| compound | symmetry | method | result |
|---|---|---|---|
| Ge₄SeS₃ | P1̄ | r²SCAN+D4 | cell volume per atom 22.0 Å³/atom |
| C₄H₁₂N₂NiO₆S₂ | P2₁/c | r²SCAN+rVV10 shifted to the HSE06 gap | RI (long-wavelength limit) 1.60; optical dielectric constant 2.55; optical constant n at 589 nm 1.61; optical anisotropy Δn in the long-wavelength limit 0.017; refractive-index anisotropy at 589 nm 0.017; ν_d 84 |
| ThCr2Ge2 | I4/mmm | r²SCAN+SOC | m_L(Cr) with spins along the c direction -0.028 μB; chromium orbital moment m_orb for S ∥ a -0.030 μB |
| Ba₂BiSb₂ | Immm | PBEsol+SOC | superconducting gap parameter Δ 0.51 meV; relative spread of the superconducting gap 53 %; London penetration length 80 nm; coherence length 140 nm; renormalized Sommerfeld coefficient γ_0(1 + λ_ep) 8.8 mJ/(K² mol of formula units); spin-summed density of states at the Fermi energy 0.41 per eV per atom |